ZrTaHfSi6 [P2, No. 3] / r2SCAN+D3(BJ) / formation energy -0.53 eV per atom
O2PdF5 [P1, No. 1] / r2SCAN+rVV10 / formation energy -0.91 eV per atom
U3GaCs3S8 [R-3m, No. 166] / r2SCAN+rVV10 / formation energy -1.56 eV per atom
Sn12La3Ca [P4/mmm, No. 123] / DFT (r2SCAN) / formation energy -0.51 eV per atom
Cs4Sb2IBrCl10 [Cmmm, No. 65] / HSEsol / formation energy -1.43 eV per atom
WPt2Cu [Pmmm] / r2SCAN+D3(BJ)-ATM / formation energy -0.19 eV per atom
Ti2Mo4Sn3C3 [C2/c] / DFT (r2SCAN) / formation energy -0.28 eV per atom
Fe4YAs2 [P4_2/mnm, No. 136] / DFT (r2SCAN) / formation energy -0.45 eV per atom
Sn2ScLa2 [P4/mbm, No. 127] / DFT (r2SCAN) / formation energy -0.82 eV per atom
CuCaNaCl4 [Pnma, No. 62] / DFT (r2SCAN) / formation energy -1.93 eV per atom
VSrSeO6 [P-31c, No. 163] / DFT (r2SCAN) / formation energy -2.01 eV per atom
YScSbAsO8 [I-4m2] / AM05 / formation energy -2.13 eV per atom
AuAgNb16 [C2/m, No. 12] / PET-MAD-S 1.6 (machine-learned potential) / formation energy 0.01 eV per atom
Cs2AlH5 [P4/mmm] / SevenNet-l3i5 (machine-learned potential) / formation energy -0.21 eV per atom
Zr4TiTe8 [R-3m] / r2SCAN+rVV10 / formation energy -1.00 eV per atom
Mg2Cd2Se3Te [Pm] / SG4 / formation energy -0.76 eV per atom
Mo6CsS12 [P-1, No. 2] / DFT (r2SCAN) / formation energy -0.93 eV per atom
K2CuP2O7 [P-421m] / DFT (r2SCAN) / formation energy -2.20 eV per atom
C26H28Cl2CuN4O8 [P-1, No. 2] / r2SCAN+rVV10 / formation energy -0.34 eV per atom
Hg2Ge2P3As [C2, No. 5] / hybrid DFT (HSE06) / formation energy -0.03 eV per atom
CoTl3Br5 [I4/mcm, No. 140] / r2SCAN+U+rVV10 / formation energy -0.86 eV per atom
calcium gallate [Pna2_1, No. 33] / HSE06+D3 / formation energy -2.39 eV per atom
HgAl2O7B2 [R32, No. 155] / DFT (r2SCAN) / formation energy -2.48 eV per atom
V3Co [Pm-3n] / DFT (r2SCAN) / formation energy -0.16 eV per atom